DFT results

With the RPA on formation and cohesion (on r2SCAN's orbitals), we obtain for Mg$_{8}$Pd (No. 139) a cohesive energy by the RPA of 1.74 eV per atom and a formation energy by the RPA of -0.13 eV per atom.
Calculations on D022-TiGa3 (I4/mmm) with the RPA on formation and cohesion (on r2SCAN's orbitals) yield a cohesive energy by the RPA of 3.58 eV per atom.
Calculations on CoZn (No. 123) with the RPA on formation and cohesion (on r2SCAN's orbitals) yield a cohesive energy by the RPA of 2.63 eV per atom.
Calculations on Sr$_{2}$(CN$_{2}$)Cl$_{2}$ (No. 12) with the RPA on formation and cohesion (on r2SCAN's orbitals) yield a cohesive energy by the RPA of 4.91 eV per atom and a formation energy by the RPA of -1.76 eV per atom.
With the RPA on formation and cohesion (on r2SCAN's orbitals), we obtain for rhodium monoboride (RhB) (No. 194) a cohesive energy by the RPA of 5.97 eV per atom and a formation energy by the RPA of -0.35 eV per atom.